{"compound": "UBC (uranium borocarbide)", "space_group": "Cmcm", "method": "DFT (r2SCAN)", "remark": "metallic, and in good metals electrons carry most of the heat", "bulk modulus divided by modulus of rigidity": 1.32, "longitudinal speed of sound [km s⁻¹]": 5.63, "shear-wave speed cs [km s⁻¹]": 3.46, "mean acoustic wave velocity [km s⁻¹]": 3.81, "Debye temperature θD [K]": 494, "κph,min [W/m·K]": 1.3}
{"compound": "NaCd4P3 (sodium cadmium phosphide)", "space_group": "R-3m", "method": "DFT (r2SCAN)", "bulk modulus divided by modulus of rigidity": 1.87, "longitudinal speed of sound [km s⁻¹]": 3.93, "shear-wave speed cs [km s⁻¹]": 2.19, "mean acoustic wave velocity [km s⁻¹]": 2.44, "Debye temperature θD [K]": 256, "κph,min [W/m·K]": 0.58}
{"compound": "intermetallic TiIrAl", "space_group": "P-62m", "method": "DFT (r2SCAN)", "remark": "metallic, and in good metals electrons carry most of the heat", "bulk modulus divided by modulus of rigidity": 2.15, "longitudinal speed of sound [km s⁻¹]": 5.68, "shear-wave speed cs [km s⁻¹]": 3.05, "mean acoustic wave velocity [km s⁻¹]": 3.40, "Debye temperature θD [K]": 410, "κph,min [W/m·K]": 1.1}
{"compound": "NASICON Ti2(PO4)3", "method": "DFT (r2SCAN)", "remark": "metallic, and in good metals electrons carry most of the heat", "bulk modulus divided by modulus of rigidity": 2.19, "longitudinal speed of sound [km s⁻¹]": 7.58, "shear-wave speed cs [km s⁻¹]": 4.04, "mean acoustic wave velocity [km s⁻¹]": 4.51, "Debye temperature θD [K]": 561, "κph,min [W/m·K]": 1.5}
{"compound": "NiNb2O6 (nickel niobate)", "space_group": "P1", "method": "r2SCAN+U", "bulk modulus divided by modulus of rigidity": 2.19, "longitudinal speed of sound [km s⁻¹]": 6.93, "shear-wave speed cs [km s⁻¹]": 3.69, "mean acoustic wave velocity [km s⁻¹]": 4.13, "Debye temperature θD [K]": 546, "κph,min [W/m·K]": 1.6}
{"compound": "NbCuGeSi", "space_group": "P4/nmm", "method": "DFT (r2SCAN)", "remark": "metallic, and in good metals electrons carry most of the heat", "bulk modulus divided by modulus of rigidity": 1.62, "longitudinal speed of sound [km s⁻¹]": 6.33, "shear-wave speed cs [km s⁻¹]": 3.69, "mean acoustic wave velocity [km s⁻¹]": 4.09, "Debye temperature θD [K]": 499, "κph,min [W/m·K]": 1.3}
{"compound": "BaHI (barium hydride iodide)", "space_group": "P4/nmm", "method": "r2SCAN+rVV10", "bulk modulus divided by modulus of rigidity": 1.66, "longitudinal speed of sound [km s⁻¹]": 3.21, "shear-wave speed cs [km s⁻¹]": 1.86, "mean acoustic wave velocity [km s⁻¹]": 2.06, "Debye temperature θD [K]": 201, "κph,min [W/m·K]": 0.41}
{"compound": "BaSeS", "space_group": "Cccm", "method": "r2SCAN+rVV10", "bulk modulus divided by modulus of rigidity": 2.12, "longitudinal speed of sound [km s⁻¹]": 4.02, "shear-wave speed cs [km s⁻¹]": 2.16, "mean acoustic wave velocity [km s⁻¹]": 2.41, "Debye temperature θD [K]": 230, "κph,min [W/m·K]": 0.47}